Calculated properties

Calculations on GaSCl in Amm2, orthorhombic (+1.5% biaxial (001) strain at constant perpendicular cell length) with HSE06+D3 yield a calculated band-gap energy of 3.77 eV.